We ran DFT-r2SCAN on Mo2Ho2C3 (space group C2/m) and found that its conventional cell volume is 204.5 Å³ and its number of atoms in the cell is 14. When WNa2O4 (space group Fd-3m) is calculated with BEEF-vdW, the unit cell volume (56 atoms) is 796.9 Å³. When pyrochlore Mn2Er2O7 is calculated with DFT-r2SCAN, the conventional cell volume (88 atoms) is 951.3 Å³. We ran PW91 on AuPtCs2H6 (space group Fm-3m) and found that its unit cell volume is 660.7 Å³, its number of atoms in the cell is 40 and its volume per atom is 16.52 Å³. We ran DFT-r2SCAN on PdRh3Sr2Sb4 (space group P-4m2) and found that its volume of the unit cell is 224.2 Å³, its number of formula units Z is 1 and its volume per atom is 22.42 Å³. We ran DFT-PBEsol on H4NF (space group P-43m) and found that its conventional cell volume is 34.11 Å³ and its number of atoms in the cell is 6. When TaIrCo6 (space group P4/mmm) is calculated with DFT-PBEsol, the unit cell volume (8 atoms) is 91.20 Å³. When Cs3Cl2Br (space group Immm) is calculated with DFT-PBE, the conventional cell volume is 554.8 Å³ and the number of atoms in the cell is 12. When NiAu2InSn (space group P3m1) is calculated with DFT-PBE, the unit cell volume is 103.1 Å³ and the number of atoms in the cell is 5. We ran r2SCAN+rVV10 on LiMgAgSi (space group F-43m) and found that its volume of the unit cell is 249.4 Å³ and its number of formula units Z is 4. We ran DFT-HSE06 on BeAsP (space group Pna21) and found that its volume of the conventional unit cell is 214.2 Å³ and its number of formula units Z is 4. When In6PAs5 (space group P3m1) is calculated with PET-MAD-S 1.6+D3(BJ) (machine-learned potential), the unit cell volume is 330.4 Å³ and the number of atoms in the cell is 12. When AlSiCN (space group Pmn2_1) is calculated with HSE06+D3, the cell volume V is 80.96 Å³ and the number of atoms in the cell is 8. When rock-salt ScP (space group Fm-3m) is calculated with MACE-MPA-0 (machine-learned potential), the unit cell volume is 150.0 Å³, the number of formula units Z is 4 and the volume per atom is 18.74 Å³. We ran PBE+D3(BJ) on Al3PAsSb (space group Cm) and found that its unit cell volume is 578.2 Å³, its number of atoms in the cell is 24 and its volume per atom is 24.09 Å³. When Ga3AlNa4P4H4 (space group Cm) is calculated with PET-MAD-S 1.6+D3(BJ) (machine-learned potential), the unit cell volume is 536.3 Å³ and the number of formula units Z is 2.